First-principles data

r²SCAN run on Mn₄GeSe₈ [#166] finished: elastic constant (C11) = 93.8 GPa, elastic constant (C12) = 24.9 GPa, elastic constant (C13) = 19.3 GPa, elastic constant (C33) = 50.3 GPa, elastic constant (C44) = 24.0 GPa, elastic constant (C14) = -3.6 GPa
r²SCAN run on ScNa₄SbO₆ [#5] finished: elastic constant (C11) = 214 GPa, elastic constant (C12) = 63.3 GPa, elastic constant (C13) = 31.7 GPa, elastic constant (C22) = 217 GPa, elastic constant (C23) = 29.0 GPa, elastic constant (C33) = 163 GPa
r²SCAN run on Zn₄Ni₂Y [#136] finished: elastic constant (C11) = 142 GPa, elastic constant (C12) = 97.8 GPa, elastic constant (C13) = 92.7 GPa, elastic constant (C33) = 177 GPa, elastic constant (C44) = 46.2 GPa, elastic constant (C66) = 50.0 GPa
r²SCAN run on SnAlNi₆ [#123] finished: elastic constant (C11) = 273 GPa, elastic constant (C12) = 153 GPa, elastic constant (C13) = 155 GPa, elastic constant (C33) = 260 GPa, elastic constant (C44) = 125 GPa, elastic constant (C66) = 128 GPa
r²SCAN run on InAsO4 [Pnma] finished: elastic constant (C11) = 192 GPa, elastic constant (C12) = 67.5 GPa, elastic constant (C13) = 70.9 GPa, elastic constant (C22) = 144 GPa, elastic constant (C23) = 44.9 GPa, elastic constant (C33) = 104 GPa
r2SCAN+rVV10 run on TlK₂As [#11] finished: elastic constant (C44) = 16.0 GPa, elastic constant (C55) = 7.6 GPa, elastic constant (C66) = 8.8 GPa, elastic constant (C15) = -2.0 GPa, elastic constant (C25) = 1.5 GPa, elastic constant (C35) = -2.1 GPa
r2SCAN+rVV10 run on HfP₂S₆ [#146] finished: elastic constant (C15) = 2.5 GPa
r2SCAN+rVV10 run on BiSn₂Ca [#123] finished: elastic constant (C11) = 65.5 GPa, elastic constant (C12) = 45.5 GPa, elastic constant (C13) = 41.5 GPa, elastic constant (C33) = 61.1 GPa, elastic constant (C44) = 14.9 GPa, elastic constant (C66) = 30.5 GPa
r2SCAN+U run on BaFeP₂O₈ [#12] finished: elastic constant (C11) = 83.5 GPa, elastic constant (C12) = 42.8 GPa, elastic constant (C13) = 24.7 GPa, elastic constant (C22) = 182 GPa, elastic constant (C23) = 53.0 GPa, elastic constant (C33) = 119 GPa
r²SCAN run on BaHf₄P₆O₂₄ [#148] finished: elastic constant (C15) = -2.8 GPa
r2SCAN+rVV10 run on Sn₅AgTe₆ [#12] finished: elastic constant (C11) = 77.2 GPa, elastic constant (C12) = 32.8 GPa, elastic constant (C13) = 41.5 GPa, elastic constant (C22) = 73.0 GPa, elastic constant (C23) = 39.4 GPa, elastic constant (C33) = 67.0 GPa
r²SCAN run on Mn₂ScBC [#63] finished: elastic constant (C44) = 99.7 GPa, elastic constant (C55) = 155 GPa, elastic constant (C66) = 98.5 GPa